Calculated properties

According to PBE+U, Mn3PO7 (space group R3m) has a unit cell volume (hexagonal axes) of 405.6 Å³ and a number of atoms in the cell of 33.

According to r²SCAN+D3(BJ), SnIn₂CdO₆ (space group R3) has a unit cell volume (hexagonal axes) of 382.0 Å³ and a number of formula units Z of 3.

According to DFT (r2SCAN), high-temperature cubic rubidium perchlorate has a unit cell volume of 441.6 Å³ and a number of formula units Z of 4.

At the MACE-MPA-0 (machine-learned potential) level, Ba4PbHf5O15 (space group P4/mmm) shows a unit cell volume (25 atoms) of 369.3 Å³.

According to r²SCAN+rVV10, VMg₃S₄ (space group P-3m1) has a unit cell volume (24 atoms) of 410.4 Å³.

At the MACE-MPA-0 (machine-learned potential) level, ScTaCoZn (space group P4mm) shows a unit cell volume of 63.16 Å³ and a number of atoms in the cell of 4.

At the DFT (LDA) level, Bi₆S₂Te₇ (space group C2/m) (remark: doubtful: it relaxed to a cell whose proportions differ from the given one's by over 8%) shows a unit cell volume of 940.3 Å³ and a number of formula units Z of 2.

According to DFT (r2SCAN), AlGa₃N₃Sb (space group Cm) has a unit cell volume of 232.5 Å³ and a number of formula units Z of 2.

At the MACE-MPA-0 (machine-learned potential) level, indium monobismuthide (space group Immm) shows a unit cell volume of 122.4 Å³, a number of formula units Z of 2 and a volume per atom of 30.61 Å³.

At the MACE-MPA-0 (machine-learned potential) level, Ti₄MgCaO₈ (space group Amm2) shows a unit cell volume (28 atoms) of 295.9 Å³.

According to DFT (PBEsol), OsCs₂O₅ (space group Pnma) has a unit cell volume of 572.5 Å³ and a number of atoms in the cell of 32.

According to DFT (r2SCAN), Rh₂TiGe (space group I4/mmm) has a unit cell volume of 112.6 Å³ and a number of formula units Z of 2.

At the optB88-vdW level, MoW (space group P4₂/mmc) shows a unit cell volume (8 atoms) of 129.4 Å³ and a volume per atom of 16.18 Å³.

According to rev-vdW-DF2, W3SeS (space group Cmcm) has a unit cell volume (20 atoms) of 348.3 Å³.

According to PET-OMAD-S+D3(BJ) (machine-learned potential), ZnTlNaS₂ (space group C2/m) has a unit cell volume of 434.9 Å³ and a number of formula units Z of 4.

According to DFT (r2SCAN), LuPt2Si (space group Pnma) has a unit cell volume (16 atoms) of 269.3 Å³ and a volume per atom of 16.83 Å³.

At the DFT (r2SCAN) level, RhZr (space group Pnma) shows a unit cell volume (Z = 4) of 144.7 Å³.

At the DFT (r2SCAN) level, B19 titanium nickelide (space group Pmma) shows a unit cell volume of 53.57 Å³ and a number of formula units Z of 2.

According to DFT (PBEsol), Au₃PdZr₂ (space group P4mm) has a unit cell volume of 107.1 Å³ and a number of atoms in the cell of 6.

According to MACE-MPA-0 (machine-learned potential), HfZrSiO₆ (space group P2) has a unit cell volume (9 atoms) of 190.7 Å³.

At the DFT (PBE) level, Al6N5P (space group Cm) shows a unit cell volume of 288.2 Å³ and a number of formula units Z of 2.

At the DFT (PBEsol) level, SrPdInGa3 (space group Cmcm) shows a unit cell volume of 488.9 Å³ and a number of formula units Z of 4.

At the PBE+D3(BJ) level, CaCdAsCl (space group P-6m2) shows a unit cell volume of 112.5 Å³ and a number of formula units Z of 1.

At the EAM (force field) level, Ag₃Cu₂Mg₃ (space group C222) (remark: doubtful: it relaxed to a cell whose proportions differ from the given one's by over 8%) shows a unit cell volume of 282.4 Å³, a number of formula units Z of 2 and a volume per atom of 17.65 Å³.